Computed values

Q: What does r2SCAN give for Y2ScZrO (space group P4/mmm)?
A: The states at the Fermi level per eV per atom of its element (Y 4d) is 0.85, the states at the Fermi level per eV per atom of its element (Sc 3d) is 0.90, the states at the Fermi level per eV per atom of its element (Zr 4d) is 1.50 and the states at the Fermi level per eV per atom of its element (O 2p) is 0.019.

Q: What does r2SCAN give for YScSe2 (space group R3m)?
A: The states at the Fermi level per eV per atom of its element (Y 4d) is 0.34, the states at the Fermi level per eV per atom of its element (Sc 3d) is 0.48 and the states at the Fermi level per eV per atom of its element (Se 4p) is 0.022.

Q: What does r2SCAN give for NbAu8 (space group I4/mmm)?
A: The states at the Fermi level per eV per atom of its element (Nb 4d) is 1.46 and the states at the Fermi level per eV per atom of its element (Au 5d) is 0.094.

Task: estimate the r2SCAN result for PdPt3Cu6 (space group P21/m).
Answer: states at the Fermi level per eV per atom of its element (Pd 4d) 0.26, states at the Fermi level per eV per atom of its element (Pt 5d) 0.48 and states at the Fermi level per eV per atom of its element (Cu 3d) 0.21

Q: What does r2SCAN give for Mg2IrCu3 (space group R-3m)?
A: The states at the Fermi level per eV per atom of its element (Ir 5d) is 0.50 and the states at the Fermi level per eV per atom of its element (Cu 3d) is 0.14.

Task: estimate the r2SCAN result for Y2NbRh3 (space group R-3m).
Answer: states at the Fermi level per eV per atom of its element (Y 4d) 0.38, states at the Fermi level per eV per atom of its element (Nb 4d) 0.80 and states at the Fermi level per eV per atom of its element (Rh 4d) 0.28

Task: estimate the r2SCAN+rVV10 result for Y5GeBi4 (space group I4/m).
Answer: states at the Fermi level per eV per atom of its element (Y 4d) 0.19, states at the Fermi level per eV per atom of its element (Ge 4s) 0.002, states at the Fermi level per eV per atom of its element (Ge 4p) 0.49, states at the Fermi level per eV per atom of its element (Bi 6s) 0.002 and states at the Fermi level per eV per atom of its element (Bi 6p) 0.28

Q: What does r2SCAN give for Ba2NiRuGa6 (space group R-3m)?
A: The states at the Fermi level per eV per atom of its element (Ba 5d) is 0.19, the states at the Fermi level per eV per atom of its element (Ni 3d) is 0.24, the states at the Fermi level per eV per atom of its element (Ru 4d) is 0.70, the states at the Fermi level per eV per atom of its element (Ga 4s) is 0.014 and the states at the Fermi level per eV per atom of its element (Ga 4p) is 0.20.

Q: What does r2SCAN give for Zr5Ru4Ag (space group P4/mmm)?
A: The states at the Fermi level per eV per atom of its element (Zr 4d) is 0.49, the states at the Fermi level per eV per atom of its element (Ru 4d) is 0.21 and the states at the Fermi level per eV per atom of its element (Ag 4d) is 0.082.

Q: What does r2SCAN give for Zr4Ir3Pd (space group Pm)?
A: The states at the Fermi level per eV per atom of its element (Zr 4d) is 0.93, the states at the Fermi level per eV per atom of its element (Ir 5d) is 0.29 and the states at the Fermi level per eV per atom of its element (Pd 4d) is 0.18.

Task: estimate the r2SCAN result for Ti4N5 (space group I4/m).
Answer: states at the Fermi level per eV per atom of its element (Ti 3d) 0.40 and states at the Fermi level per eV per atom of its element (N 2p) 0.075

Q: What does r2SCAN give for YPt2Al5 (space group Immm)?
A: The states at the Fermi level per eV per atom of its element (Y 4d) is 0.42, the states at the Fermi level per eV per atom of its element (Pt 5d) is 0.15 and the states at the Fermi level per eV per atom of its element (Al 3p) is 0.20.

Task: estimate the r2SCAN+rVV10 result for Ca2LaYSe4 (space group P2/m).
Answer: states at the Fermi level per eV per atom of its element (Ca 3d) 0.27, states at the Fermi level per eV per atom of its element (La 5d) 0.99, states at the Fermi level per eV per atom of its element (La 4f) 0.17, states at the Fermi level per eV per atom of its element (Y 4d) 1.04 and states at the Fermi level per eV per atom of its element (Se 4p) 0.064

Q: What does r2SCAN give for VCr2Rh9 (space group P4/mmm)?
A: The states at the Fermi level per eV per atom of its element (V 3d) is 0.99, the states at the Fermi level per eV per atom of its element (Cr 3d) is 1.00 and the states at the Fermi level per eV per atom of its element (Rh 4d) is 0.83.

Task: estimate the r2SCAN result for Mg8Au6Al (space group R-3).
Answer: states at the Fermi level per eV per atom of its element (Au 5d) 0.040 and states at the Fermi level per eV per atom of its element (Al 3p) 0.55

Q: What does r2SCAN give for Sc2ZrZn (space group P4/mmm)?
A: The states at the Fermi level per eV per atom of its element (Sc 3d) is 0.88, the states at the Fermi level per eV per atom of its element (Zr 4d) is 1.02 and the states at the Fermi level per eV per atom of its element (Zn 3d) is 0.013.

Q: What does r2SCAN+rVV10 give for Ba12Pd5Au (space group C2/m)?
A: The states at the Fermi level per eV per atom of its element (Ba 5d) is 0.59, the states at the Fermi level per eV per atom of its element (Pd 4d) is 0.032 and the states at the Fermi level per eV per atom of its element (Au 5d) is 0.013.

Task: estimate the r2SCAN result for Y2Cu3Zn4Al (space group P-4m2).
Answer: states at the Fermi level per eV per atom of its element (Y 4d) 1.03, states at the Fermi level per eV per atom of its element (Cu 3d) 0.11, states at the Fermi level per eV per atom of its element (Zn 3d) 0.012 and states at the Fermi level per eV per atom of its element (Al 3p) 0.63

Q: What does r2SCAN give for Ba5SrCa2 (space group Cmcm)?
A: The states at the Fermi level per eV per atom of its element (Ba 5d) is 0.87, the states at the Fermi level per eV per atom of its element (Sr 4d) is 0.81 and the states at the Fermi level per eV per atom of its element (Ca 3d) is 0.43.

Q: What does r2SCAN give for Ag2CuIn (space group I-4m2)?
A: The states at the Fermi level per eV per atom of its element (Ag 4d) is 0.047, the states at the Fermi level per eV per atom of its element (Cu 3d) is 0.080, the states at the Fermi level per eV per atom of its element (In 5s) is 0.097 and the states at the Fermi level per eV per atom of its element (In 5p) is 0.48.

Task: estimate the r2SCAN+rVV10 result for Rb3TlNp2Te6 (space group C2/m).
Answer: states at the Fermi level per eV per atom of its element (Tl 6s) 0.46, states at the Fermi level per eV per atom of its element (Tl 6p) 0.012, states at the Fermi level per eV per atom of its element (Np 6d) 0.12, states at the Fermi level per eV per atom of its element (Np 5f) 0.33, states at the Fermi level per eV per atom of its element (Te 5s) 0.005 and states at the Fermi level per eV per atom of its element (Te 5p) 0.26

Q: What does r2SCAN give for ScZr3Ni8 (space group R3m)?
A: The states at the Fermi level per eV per atom of its element (Sc 3d) is 0.51, the states at the Fermi level per eV per atom of its element (Zr 4d) is 0.77 and the states at the Fermi level per eV per atom of its element (Ni 3d) is 0.54.

Q: What does r2SCAN give for Y6SnP3S2 (space group C2/m)?
A: The states at the Fermi level per eV per atom of its element (Y 4d) is 0.37, the states at the Fermi level per eV per atom of its element (Sn 5s) is 0.003, the states at the Fermi level per eV per atom of its element (Sn 5p) is 0.43, the states at the Fermi level per eV per atom of its element (P 3p) is 0.076 and the states at the Fermi level per eV per atom of its element (S 3p) is 0.049.

Q: What does r2SCAN give for MgZrCu (space group P-62m)?
A: The states at the Fermi level per eV per atom of its element (Zr 4d) is 1.47 and the states at the Fermi level per eV per atom of its element (Cu 3d) is 0.12.

Q: What does r2SCAN give for ZrAgSi (space group P-6m2)?
A: The states at the Fermi level per eV per atom of its element (Zr 4d) is 1.13, the states at the Fermi level per eV per atom of its element (Ag 4d) is 0.12 and the states at the Fermi level per eV per atom of its element (Si 3p) is 0.18.

Task: estimate the r2SCAN result for Mg5Zn4 (space group C2/m).
Answer: states at the Fermi level per eV per atom of its element (Zn 3d) 0.005

Task: estimate the r2SCAN result for LaYW2C3 (space group Cm).
Answer: states at the Fermi level per eV per atom of its element (La 5d) 0.27, states at the Fermi level per eV per atom of its element (La 4f) 0.053, states at the Fermi level per eV per atom of its element (Y 4d) 0.24, states at the Fermi level per eV per atom of its element (W 5d) 0.37 and states at the Fermi level per eV per atom of its element (C 2p) 0.081

Q: What does r2SCAN give for HfTi2Ir3 (space group P4/mmm)?
A: The states at the Fermi level per eV per atom of its element (Hf 5d) is 0.71, the states at the Fermi level per eV per atom of its element (Ti 3d) is 1.07 and the states at the Fermi level per eV per atom of its element (Ir 5d) is 0.27.

Task: estimate the r2SCAN result for ZrPd6Zn (space group P4/mmm).
Answer: states at the Fermi level per eV per atom of its element (Zr 4d) 0.38, states at the Fermi level per eV per atom of its element (Pd 4d) 0.49 and states at the Fermi level per eV per atom of its element (Zn 3d) 0.009

Q: What does r2SCAN give for CaCr2Al10 (space group P4/nmm)?
A: The states at the Fermi level per eV per atom of its element (Ca 3d) is 0.24, the states at the Fermi level per eV per atom of its element (Cr 3d) is 0.89 and the states at the Fermi level per eV per atom of its element (Al 3p) is 0.21.

Task: estimate the r2SCAN result for Pd3PtAg4 (space group Immm).
Answer: states at the Fermi level per eV per atom of its element (Pd 4d) 0.68, states at the Fermi level per eV per atom of its element (Pt 5d) 0.67 and states at the Fermi level per eV per atom of its element (Ag 4d) 0.035

Task: estimate the r2SCAN result for Ca5YPd6 (space group Cmmm).
Answer: states at the Fermi level per eV per atom of its element (Ca 3d) 0.19, states at the Fermi level per eV per atom of its element (Y 4d) 0.38 and states at the Fermi level per eV per atom of its element (Pd 4d) 0.089